When PtCu4Si (platinum copper silicide) (space group C2/m, no. 12) is calculated with DFT-r2SCAN, the plasma frequency is 6.14 eV, the rms Fermi velocity is 7.18 ×10⁵ m/s, the resistivity times mean free path is 10.1 ×10⁻¹⁶ Ω m², the lowest plasma frequency is 5.37 eV, the highest plasma frequency is 7.21 eV and the resistivity times mean free path along best axis is 8.24 ×10⁻¹⁶ Ω m².

We ran r2SCAN+rVV10 on Th2RuBr2 (thorium ruthenium bromide) (space group R-3m, no. 166) and found that its volume is 29.7 Å³ per atom.

When KRh2P2 (space group I4/mmm) is calculated with rVV10, the formation energy is -0.72 eV per atom.

When NiIr2Te4 (nickel iridium telluride) (space group Fd-3m, no. 227) is calculated with DFT-r2SCAN, the field gradient Vzz (Ni) is 0.00 ×10²¹ V/m², the field gradient Vzz (Te) is -11.4 ×10²¹ V/m² and the field gradient's asymmetry (Te) is 0.00.

When ordered MoSe1.5S0.5 (space group P-6m2, no. 187) is calculated with r2SCAN+rVV10, the volume is 20.0 Å³ per atom.

When the (011) surface of Tb-Rh-Cd compound Tb6RhCd5 (space group Immm, no. 71) is calculated with DFT-r2SCAN, the work function is 3.31 eV.

When Ag2Cd3P10 (silver cadmium phosphide) (space group R3m, no. 160) is calculated with DFT-r2SCAN, the formation energy is -0.16 eV per atom.

When conduction-band electrons in RbSn2(PO4)3 (space group R-3, no. 148) is calculated with HSE06 + SOC, the highest power factor over relaxation time (300 K) is 2.9 ×10¹⁰ W/(m K² s), the highest power factor over relaxation time (600 K) is 8.1 ×10¹⁰ W/(m K² s) and the highest power factor over relaxation time (900 K) is 14 ×10¹⁰ W/(m K² s).

We ran DFT-r2SCAN on GaOF (space group P41212, no. 92) and found that its energy above hull is 14 meV/atom, its cohesive energy is 4.62 eV/atom and its density is 5.20 g/cm³.

When KBS2O8 (space group P4/ncc, no. 130) is calculated with DFT-r2SCAN, the electron density of states mass is 0.60 m_e, the effective density of conduction states at 300 K is 1.2e+19 per cm³, the distance to the next conduction band is 1.04 eV, the hole mass is 9.4 m_e, the hole density of states mass is 8.0 m_e and the effective density of valence states at 300 K is 5.7e+20 per cm³.

When In4Te3N (space group Pm-3m) is calculated with TPSS (remark: doubtful: it includes the strain energy of another functional's geometry), the formation energy is 0.32 eV per atom.

When the (20-21) surface of ScTe (scandium telluride) (space group P63/mmc, no. 194) is calculated with DFT-r2SCAN, the surface energy is 0.63 J/m².

We ran r2SCAN+rVV10 on the Ta-Ni-Ir compound Ta4NiIr7 (space group C2/m, no. 12) and found that its formation energy is -0.65 eV per atom.

When the (11-20) surface of BaBePH (space group P3m1) (17.9 Å film) is calculated with PBEsol+D3(BJ), the surface electron affinity is 2.35 eV.

When MgTi2O4 (magnesium titanium oxide) (space group Fd-3m, no. 227) ((110) biaxial strain, ε = +3%) is calculated with TM, the density of states within about 0.4 eV of the Fermi level is 0.631 states/eV per atom, the energy relative to the unstrained cell is 14.21 meV/atom and the mean in-plane stress, positive in tension is 7.314 GPa.

When HfSn3S3Se5 (space group P3m1) is calculated with DFT-HSE06, the computed smallest direct gap is 1.648 eV.

We ran DFT-r2SCAN on Co2IrGa3 (space group P4/mmm) and found that its resistivity times mean free path along worst axis is 33.2 ×10⁻¹⁶ Ω m².

We ran DFT-r2SCAN on the Ta-Nb-Rh-Pt compound TaNbRhPt (space group Pmmm, no. 47) and found that its quadrupole coupling size (Nb) is 6.04 MHz, its highest NQR line (Nb) is 0.975 MHz and its field gradient Vzz (Rh) is -1.26 ×10²¹ V/m².

We ran DFT-r2SCAN on La2Ni4SnGe3 (lanthanum nickel tin germanide) (space group P-4m2, no. 115) and found that its interband ε2 (3 eV) is 10 and its interband ε2 (5 eV) is 8.9.

We ran r2SCAN+U on KHg2CoO4 (space group I222) and found that its computed band gap is 1.43 eV.

We ran DFT-r2SCAN on Ag2Pd(SO4)2 (space group P-1, no. 2) and found that its formation energy is -1.03 eV per atom.

When NiSO4 (space group Pmn21, no. 31) is calculated with DFT-HSE06, the computed band gap is 5.28 eV.

When chlorine incorporated on the oxygen sublattice in BaZrO3 (barium zirconium oxide) (space group R-3c, no. 167) (defect formation energy minimized over growth conditions) is calculated with r2SCAN with HSE06 band edges (remark: further charges may be stable), the formation energy with Fermi level at valence band top (charge 0) is 3.40 eV.

We ran r2SCAN + SOC on the Cr-Rh-Al compound CrRhAl2 (space group Fm-3m, no. 225) and found that its spin magnetisation is 0.69 T.

When a missing fluorine atom in BaInGaF6 (barium indium gallium fluoride) (space group P3m1, no. 156) (3d position, fractional coordinates 0.51, 0.49, 0.9, optimal growth conditions for forming this defect) is calculated with r2SCAN with HSE06 band edges, the formation energy with Fermi level at valence band top (charge +1) is -0.79 eV, the formation energy with Fermi level at valence band top (charge 0) is 1.48 eV and the formation energy with Fermi level at valence band top (charge -1) is 4.02 eV.

We ran PBEsol+D3(BJ) on the (11-20) surface of KIBr2 (space group R-3m) (7.9 Å film) and found that its surface ionization energy is 5.61 eV.

When Li2SmGdF8 (space group I-4) is calculated with DFT-r2SCAN, the distance to the valence top of the other spin is 0.35 eV.

We ran r2SCAN+rVV10 on a film of CuAl(10-1) on Y2SiO5(11-1) (remark: this method failed a lab check: work of separation) and found that its work of separation is 1.54 J/m².

When the (032) surface of CaBiTaO5 (calcium bismuth tantalum oxide) (space group Pbca, no. 61) is calculated with DFT-r2SCAN, the surface energy is 0.85 J/m².

When Li5(O2)6 (space group P2/m, no. 10) is calculated with DFT-r2SCAN, the density is 2.21 g/cm³, the energy above competing phases is 78 meV/atom, the cohesive energy is 3.28 eV/atom and the states at Fermi level is 0.23 per eV per atom.

We ran MACE-MPA-0 (machine-learned potential) on a neutral palladium-on-zirconium antisite (12-fold site) in Zr6PdTe2 (zirconium palladium telluride) (space group P31m, no. 157) (27-atom supercell, elemental reference states) and found that its formation energy is 0.07 eV.

We ran DFT-r2SCAN on Zn2WO5 (space group P-1) (no spin) and found that its volume is 11.9 Å³ per atom.